Task: estimate the r²SCAN+SOC result for Sc2Co2Sn (space group Immm).
Answer: anisotropy constant K 1.10 MJ/m³, magnetocrystalline anisotropy (MCA) 0.30 meV per magnetic atom and spin magnetization 0.15 T

Task: estimate the r²SCAN+SOC result for tetragonal MnMgSc2C (space group P4/mmm).
Answer: anisotropy constant K -0.19 MJ/m³ and magnetocrystalline anisotropy (MCA) -0.098 meV per magnetic atom

Q: What does r²SCAN+SOC give for ScMnRu2 (space group P4/mmm)?
A: The anisotropy constant K is 1.58 MJ/m³, the magnetocrystalline anisotropy (MCA) is 0.58 meV per magnetic atom, the anisotropy field Ba is 6.8 T, the hardness parameter κ is 2.42, the theoretical maximum energy product is 68 kJ/m³ and the spin magnetization is 0.58 T.

Q: What does r²SCAN+SOC give for Cs4KLiFe2F12 (space group R-3m)?
A: The anisotropy constant K is -0.045 MJ/m³ and the magnetocrystalline anisotropy (MCA) is -0.050 meV per magnetic atom.